Within DFT-r2SCAN, monoclinic HfZrPd$_3$ (C2/m, monoclinic) is found to have a field gradient Vzz (Hf) of 7.60 ×10²¹ V/m², a field gradient's asymmetry (Hf) of 0.33, a quadrupole coupling size (Hf) of 619 MHz, a highest NQR line (Hf) of 131 MHz, a field gradient Vzz (Zr) of 4.06 ×10²¹ V/m² and a field gradient's asymmetry (Zr) of 0.41.

the R$\bar{3}$c Fe$_2$O$_3$ (01$\bar{1}$2)/Cmc2$_1$ Zn$_2$PN$_3$ (100) interface was studied in r2SCAN+rVV10, where its work of separation equals 2.30 J/m², its shortest distance across equals 1.95 Å and its interface dipole equals 0.71 eV.

Ag2Au8In3 (C2/m) was studied in DFT-r2SCAN, where its volume equals 19.1 Å³/atom.

Within DFT-r2SCAN, orthorhombic GdPS (Pnma, orthorhombic) is found to have an energy above hull of 0.0 meV/atom, a cohesive energy of 5.24 eV/atom and a density of 5.93 g/cm³. Experiment gives it a density of 6.03 g/cm³ (single crystal, X-ray density, X-ray diffraction).

trigonal ZrNbC (P3m1, trigonal) (m/n superlattice, m = 3, n = 3) was studied in SCAN+rVV10, where its energy of formation equals -0.61 eV/atom.

Within DFT-r2SCAN, LaNiO2 (P4/mmm) is found to have a volume of 13.1 Å³/atom.

orthorhombic CuNi$_2$Se$_4$ (Cmmm, orthorhombic) was studied in DFT-HSE06, where its sizes of the largest moments within atomic spheres (Ni) equals 0.85 μB.

A Ta vacancy defect (Vac$_{Ta}$) in alpha-BiTaO$_4$ (defect formation energy minimized over growth conditions) was studied in r2SCAN with HSE06 band edges, where its formation energy with Fermi level at valence band top (charge -5) equals 15.99 eV.

orthorhombic CaMgSn$_2$O$_6$ (Imm2, orthorhombic) was studied in HSEsol+SOC, where its calculated band gap equals 3.47 eV.

Within DFT-r2SCAN, orthorhombic Sr$_2$AuO$_3$ (Immm, orthorhombic) is found to have a states at the Fermi level of 0.071 per eV per atom.

Within DFT-r2SCAN, Rb2NaAl6F21 (C2) is found to have an electron density of states mass of 0.56 m_e, an effective density of conduction states at 300 K of 1e+19 per cm³, a distance to the next conduction band of 1.62 eV, a hole mass of 25 m_e, a hole density of states mass of 16 m_e and an effective density of valence states at 300 K of 1.6e+21 per cm³.

Within r2SCAN's bands fitted to HSE06's (with spin-orbit coupling), tetragonal NaZn$_2$GaTe$_4$ (I$\bar{4}$2m, tetragonal) is found to have a band gap of the bands used, in HSE06 with spin-orbit coupling of 1.66 eV.

Within r2SCAN+rVV10, triclinic NaClO$_2$·3H$_2$O (P$\bar{1}$, triclinic) is found to have a mean phonon frequency (Na) of 199 cm-1, a mean phonon frequency (H) of 1698 cm-1, a mean phonon frequency (Cl) of 269 cm-1 and a mean phonon frequency (O) of 363 cm-1.

Within DFT-r2SCAN, Y2GaP (Cmcm) is found to have a mean Bader charge (Y) of 1.72 e, a mean Bader charge (Ga) of -1.45 e and a mean Bader charge (P) of -2.00 e.

orthorhombic Sr$_2$Ge was studied in DFT-r2SCAN, where its mean electron mass equals 0.29 m_e.

Within DFT-r2SCAN, Na3Sc2(PO4)3 (Cc) is found to have an elastic constant (C44) of 45.7 GPa, an elastic constant (C55) of 62.9 GPa, an elastic constant (C66) of 53.3 GPa, an elastic constant (C15) of 14.2 GPa, an elastic constant (C25) of -7.2 GPa and an elastic constant (C35) of 6.3 GPa.

Within r2SCAN+rVV10, amorphous Sb35Te65 (remark: a learned potential made the glass; this method failed its lab check; its conductivities tend to be low) is found to have a Allen-Feldman thermal conductivity (100 K) of 0.153 W/(m K), a Allen-Feldman thermal conductivity (150 K) of 0.159 W/(m K), a Allen-Feldman thermal conductivity (200 K) of 0.162 W/(m K), a Allen-Feldman thermal conductivity (250 K) of 0.163 W/(m K), a Allen-Feldman thermal conductivity (400 K) of 0.164 W/(m K) and a Allen-Feldman thermal conductivity (500 K) of 0.165 W/(m K).

Within DFT-r2SCAN, monoclinic Li$_2$HgSiSSe$_3$ (Cm, monoclinic) (remark: without LO-TO splitting) is found to have a top optical phonon of 497 cm-1.

Within DFT (LDA), orthorhombic IrFeZn$_6$ (Pmm2, orthorhombic) (remark: not the ground state) is found to have a density of states within about 0.2 eV of the Fermi level of 0.616 states/eV per atom, a spin polarisation near the Fermi level of -45.58 % and a largest spin moment on one atom of 2.052 μB.

rhombohedral Y$_2$AgS (R$\bar{3}$m, rhombohedral) was studied in DFT-r2SCAN, where its shear modulus equals 36 GPa and its Young's modulus equals 92 GPa.

bcc Sr was studied in DFT-r2SCAN, where its bulk modulus equals 12 GPa. Measurements on Sr (Fm-3m) find a bulk modulus of 12.1 GPa (isothermal, piston-cylinder compression).

trigonal Ti$_5$Mn$_4$ (P$\bar{3}$1m, trigonal) was studied in DFT-PBEsol, where its energy of formation equals -0.18 eV/atom.

Within r2SCAN with spin–orbit coupling, electrons in La2Hf2O5S2 (I4/mmm) is found to have a highest power factor over relaxation time (300 K) of 4.8 ×10¹⁰ W/(m K² s), a highest power factor over relaxation time (600 K) of 9.2 ×10¹⁰ W/(m K² s) and a highest power factor over relaxation time (900 K) of 13 ×10¹⁰ W/(m K² s).

Within DFT-r2SCAN, HfNiPtZn (I-4m2) is found to have an interband ε2 (0.5 eV) of 56, an interband ε2 (0.75 eV) of 42, an interband ε2 (1 eV) of 38, an interband ε2 (1.25 eV) of 30, an interband ε2 (1.5 eV) of 29 and an interband ε2 (2 eV) of 26.